DFT results

1. IrNaRb2H6 [Fm-3m, No. 225]: r²SCAN + spin-orbit coupling spin-orbit split-off energy 0.62 eV, VB spin splitting 0.00 meV, valence-band spin-splitting strength αv 0.00 eV Å, conduction band spin-splitting energy 0.00 meV, conduction band spin splitting parameter αc 0.00 eV Å
2. SnZnCuAgSe4 [I-4, No. 82]: r²SCAN+rVV10 density 5.74 g cm⁻³, E_compound − E_competing phases 21 meV atom⁻¹, atomization energy per atom 3.33 eV/atom